First-principles data

At the r²SCAN with HSE06 band edges level, a magnesium dopant on a copper site in CuNb3O8 (P21/c, no. 14) (remark: further charges may be stable) shows a zero phonon line (hole capture at charge 0) of 1.52 eV, a relaxation energy (hole capture at charge 0) of 0.33 eV, a mean phonon energy (hole capture at charge 0) of 77 meV, a lower bound on the Huang Rhys factor (hole capture at charge 0) of 4.2, a classical barrier to nonradiative capture (hole capture at charge 0) of 1.09 eV and an emission peak if radiative (hole capture at charge 0) of 1.19 eV.
According to r²SCAN+rVV10 with HSE06 band edges, a nitrogen dopant on an oxygen site in Bi3B5O12 (Pnma, no. 62) (4c position, (x, y, z) = (0.28, 0.25, 0.55)) has a zero phonon line (electron capture at charge 0) of 3.38 eV, a relaxation energy (electron capture at charge 0) of 1.19 eV, a mean phonon energy (electron capture at charge 0) of 86 meV, a classical barrier to nonradiative capture (electron capture at charge 0) of 1.00 eV, an emission peak if radiative (electron capture at charge 0) of 2.19 eV and an emission width at 300 K (electron capture at charge 0) of 0.78 eV.